First-principles data

Ti2AlGe3 (Amm2); r2SCAN+rVV10; total spin moment 0.00 μB/formula unit
Ag<sub>2</sub>InRhF<sub>8</sub> (Cm, #8); r2SCAN+rVV10; total spin moment 0.00 μB/formula unit
SbF (R-3m, #166); vdW-DF-cx; total spin moment 0.00 μB/formula unit
HfVO<sub>4</sub> (Pmmm, #47); PBEsol (remark: another spin order may be lower); total spin moment 1.00 μB/formula unit